[HISS] Ca2Mg3Pd2 (C2/m): lowest optical phonon frequency at Γ (imaginary shown as negative) = 74.19 cm-1
[r2SCAN + SOC] monoclinic Rb2HAsO4·6H2O (Cc): energy separation of the spin-split valence bands = 0.00 meV, spin splitting ΔCB = 0.00 meV
[r2SCAN] TiTe (P63/mmc): electric field gradient (EFG) Vzz at titanium nuclei = -1.38 ×10²¹ V/m², electric field gradient asymmetry η at the titanium nucleus = 0.07, absolute value of the nuclear quadrupole coupling constant of titanium = 8.27 MHz, highest zero-field quadrupole resonance frequency of the Ti nuclei = 1.77 MHz, electric field gradient (EFG) Vzz at tellurium nuclei = 3.28 ×10²¹ V/m², electric field gradient asymmetry η at the tellurium nucleus = 0.32
[r2SCAN] rhombohedral La-Sc-Pt compound LaScPt2 (R-3m) (remark: metallic, and in good metals electrons carry most of the heat): B/G ratio = 2.93, P-wave velocity VP = 3.59 km/s, transverse wave speed cT = 1.74 km/s, average sound velocity = 1.95 km/s, Debye temp. = 206 K, minimum lattice contribution to the thermal conductivity = 0.49 W/m·K
[r2SCAN] tetragonal cesium uranate (Cs2UO4) (I4/mmm): electric field gradient (EFG) Vzz at cesium nuclei = 0.141 ×10²¹ V/m², electric field gradient asymmetry η at the cesium nucleus = 0.00, absolute value of the nuclear quadrupole coupling constant of cesium = 0.012 MHz, highest zero-field quadrupole resonance frequency of the Cs nuclei = 0.003 MHz, electric field gradient (EFG) Vzz at uranium nuclei = 36.9 ×10²¹ V/m², electric field gradient asymmetry η at the uranium nucleus = 0.00
[r2SCAN] orthorhombic Zr-Al compound Zr2Al3 (Fdd2): maximum phonon energy = 49 meV
[HSE06] tetragonal MgNaAsO4 (I-4), at 5 GPa: theoretical band gap Eg = 6.11 eV
[r2SCAN+rVV10] amorphous 38.7PbO-7.5La2O3-53.8TeO2 (mol%) (remark: a learned potential made the glass; this method failed its lab check; its conductivities tend to be low): κAF at 300 K = 0.386 W/m·K, thermal diffusivity coefficient at 300 K = 0.204 mm²/s
[r2SCAN] monoclinic Co-Ni-Rh compound Co2Ni3Rh2 (C2/m): cobalt 3d density of states at the Fermi energy per eV per cobalt atom = 1.05, nickel 3d density of states at the Fermi energy per eV per nickel atom = 0.98, rhodium 4d density of states at the Fermi energy per eV per rhodium atom = 0.71
[r2SCAN + SOC] cubic strontium germanate (SrGeO3) (Pm-3m) (remark: The undoped crystal's own electrons and holes change the coefficient by 10 μV/K or more up to 10¹⁹ per cm³ at 900 K, and the second set's often at heavier doping and lower temperature too. Those values hang on the gap, and on giving electrons and holes the same relaxation time. r2SCAN usually makes a gap too narrow. HSE06 gives these bands a gap of 2.01 eV): 600 K conductivity-to-relaxation-time ratio (undoped) = 0.0011 ×10¹⁸ per Ω m s, 900 K conductivity-to-relaxation-time ratio (undoped) = 0.041 ×10¹⁸ per Ω m s
[r2SCAN] orthorhombic Ti-Au-Zn-Al compound TiAuZnAl (Pmmm): titanium 3d density of states at the Fermi energy per eV per titanium atom = 1.28, gold 5d density of states at the Fermi energy per eV per gold atom = 0.11, zinc 3d density of states at the Fermi energy per eV per zinc atom = 0.013, aluminum 3p density of states at the Fermi energy per eV per aluminum atom = 0.19
[r2SCAN+U] trigonal Fe3B7O13I boracite: distance to the convex hull = 0.0 meV per atom, mass per unit volume = 4.16 g/cm3, E_form (SOC) = -2.336 eV per atom